First-principles data

r²SCAN gives ordered MgIn₀.₅Al₀.₅ (I4/mmm) an asymmetry parameter η of the Al EFG tensor of 0.00, an absolute value of the nuclear quadrupole coupling constant of aluminum of 3.41 MHz and a frequency of the uppermost Al NQR line of 1.02 MHz.
r²SCAN predicts that Yb₂CaO₄ (Pnma) has a bulk modulus divided by modulus of rigidity of 1.68, a longitudinal elastic wave velocity (vl) of 5.15 km/s, a transverse acoustic velocity of 2.97 km/s, an average elastic wave velocity vm of 3.29 km/s, a Debye temp. of 415 K and a minimum lattice thermal conductivity κ_min of 1.1 W/mK.
r²SCAN gives CuPd₆Co₂ (Fmmm) a worst-axis ρ0λ of 13.3 ×10⁻¹⁶ Ω m² and a spin polarization P of the electric current of 33 %.
r2SCAN+rVV10 gives BaH₂Br₄ (Fdd2) a calculated Eg of 4.7 eV.
r2SCAN+rVV10 predicts that C11H9N5S (P-1) has a hole mass mh at 6° off the b-axis of 4.4 m0 and a mh* (12° from a*) of 50 m0.
r2SCAN+rVV10 predicts that R-3c LaAlO3(10-14) on P21/c LaTaO4(100) has an ideal work of separation of 1.56 J/m2, a minimum interfacial distance of 2.33 Å and an interface dipole (ID) of 0.794 eV.
HSE06+D3 predicts that GaCdKAs₂ (Pnma) has a net magnetic moment μ of 0.0 μB/atom.
In experiments on Na2W2O7 (Cmce), the formation enthalpy is -574.8 kcal/mol (298 K). LDA predicts that Na2W2O7 (Cmce) has a ΔHf of -2.4 eV/atom.
the bands' velocities (r2SCAN, with PBEsol's spin-orbit correction) predicts that PdCo₂Te₄ (Fd-3m) has a r2SCAN plasma frequency of 2.37 eV.
r2SCAN+rVV10 predicts that CsTlSiTe2S (C2/m) has an electron DOS mass mde of 1.3 m0, an effective density of states in the conduction band at 300 K of 3.5e+19 per cm³, a splitting between the lowest and second-lowest conduction bands of 0.37 eV, a hole effective mass of 1.1 m0, a mdh* of 4.5 m0 and an effective density of states in the valence band at 300 K of 2.4e+20 per cm³.
r2SCAN+rVV10 predicts that In₃Te₂ (R-3m) has a bulk modulus of 37 GPa.
GGA-PBEsol predicts that Zr₂N (P-3m1) has a lowest zone-center optical phonon frequency (negative if imaginary) of 145.9 cm^-1.
r2SCAN+rVV10 shifted to the HSE06 gap predicts that C₁₂H₁₆N₂O₅S (P-1) has an absorption threshold for vertical transitions at α = 1 μm⁻¹ of 4.75 eV, a calculated absorption edge offset above Eg of 0.18 eV, an absorption threshold for vertical transitions at α = 10 μm⁻¹ of 4.83 eV, an α at 589 nm (direct transitions only) of 0.00 per μm and a theoretical maximum power conversion efficiency of a 0.5 μm thick solar cell from direct absorption of 0.0 %.
r2SCAN+rVV10 predicts that the (001) surface plane of BiAsS₄ (P2₁) has a VBM depth below vacuum of 6.7 eV.
HSE06+SOC predicts that mobile electrons in WSrBa₂O₆ (R-3) has a Seebeck coefficient at 600 K and a carrier concentration of 1e+18 cm⁻³ of -677 μV K⁻¹, a Seebeck coefficient at 600 K and a carrier concentration of 1e+19 cm⁻³ of -479 μV K⁻¹, a Seebeck coefficient at 600 K and a carrier concentration of 1e+20 cm⁻³ of -284 μV K⁻¹ and a Seebeck coefficient at 600 K and a carrier concentration of 1e+21 cm⁻³ of -114 μV K⁻¹.
r²SCAN predicts that Gd3GaS6 (Cmc21) has an electron band mass of 1.90 m0.
r²SCAN gives UVN2 (Pnma) a density of states at the Fermi energy of 0.36 per eV per atom.
HSE gives RhNiCuS₄ (Imma) a calculated minimum vertical gap between the valence and conduction bands of 0.55 eV, a calculated Eg^SOC of 0.08 eV and a calculated smallest same-k valence-to-conduction gap with SOC of 0.53 eV.
r²SCAN predicts that Zr₂ScYN₄ (Imma) has a second-order elastic constant C44 of 154 GPa, a second-order elastic constant C55 of 153 GPa and a second-order elastic constant C66 of 179 GPa.
r²SCAN gives GaCd₂Pt₃ (R-3m) a DOS at EF with SOC of 0.23 per eV per atom.
GGA-PBEsol gives BiIn₂S (R-3m) a lowest zone-center optical phonon frequency (negative if imaginary) of 69.61 cm^-1.
a dielectric-dependent hybrid+SOC gives the junction between Sr₀.₅Pb₀.₅Hf₀.₅Ge₀.₅O₃ and NaNb₀.₂₅Ta₀.₇₅O₃, coherently strained to (001)-oriented SrTiO₃ a VBO (Sr0.5Pb0.5Hf0.5Ge0.5O3 relative to NaNb0.25Ta0.75O3) of 1.037 eV, a calculated energy gap of Sr₀.₅Pb₀.₅Hf₀.₅Ge₀.₅O₃ of 4.183 eV and a calculated energy gap of NaNb0.25Ta0.75O3 of 4.071 eV.
r2SCAN+rVV10 predicts that GaHg₂CuSe₄ (I-42m) (for T = 300 K) has a frequency ω at which the normalized cumulative κL reaches 50% of 37 cm^-1 and a frequency ω at which the normalized cumulative κL reaches 90% of 93 cm^-1.
r²SCAN gives RhNi₂V (Pmmn) a real part of the relative permittivity at 633 nm of 1.6 and an imaginary permittivity ε″ at 633 nm of 54.